{"formula": "Cu₂WS₄(001) [I4̄2m]/BaNb₂O₆(021) [C222₁] interface", "xc": "r2SCAN+rVV10 with HSE06 band edges", "valence offset (film less substrate) [eV]": 1.01, "conduction offset (film less substrate) [eV]": -1.03}
{"formula": "ScAu5", "sg": "P-62m", "case": "(10-10) surface, 4.3 Å film", "xc": "DFT-HSE06", "remark": "doubtful", "density of states within about 0.2 eV of the Fermi level [states/eV per atom]": 0.481}
{"formula": "Ge₂SeS", "sg": "Pmc2₁", "case": "Ga_Ge, site 2b at 0.5 0.36 0.25", "xc": "r2SCAN+rVV10 with HSE06 band edges", "unpaired electrons (charge +1)": 0.00, "unpaired electrons (charge 0)": 1, "unpaired electrons (charge -1)": 0.00}
{"formula": "HgZnSe₂", "sg": "Cm", "xc": "r2SCAN + SOC", "remark": "The undoped crystal's own electrons and holes change the coefficient by 10 μV/K or more up to 10¹⁸ per cm³ at 600 K and up to 10¹⁹ at 900 K, and the second set's often at heavier doping and lower temperature too. Those values, of which some even have their sign reversed, hang on the gap, and on giving electrons and holes the same relaxation time. r2SCAN usually makes a gap too narrow. HSE06 gives these bands a gap of 0.84 eV", "undoped Seebeck coefficient (third, 300 K) [μV/K]": -491, "undoped Seebeck coefficient (third, 600 K) [μV/K]": -250, "undoped Seebeck coefficient (third, 900 K) [μV/K]": -174}